[HSE06] TaAsTe (Immm): unit cell volume = 249.1 Å³, number of formula units Z = 4
[r2SCAN] Ni8Pd3As4 (Fm-3m): unit cell volume = 1483 Å³, number of atoms in the cell = 120
[r²SCAN+U] Li4Ni3Ti3Sb2O16 (P1): unit cell volume = 581.3 Å³, number of formula units Z = 2, volume per atom = 10.38 Å³
[PBEsol] Sr2WCO6 (P-1): unit cell volume (Z = 1) = 118.9 Å³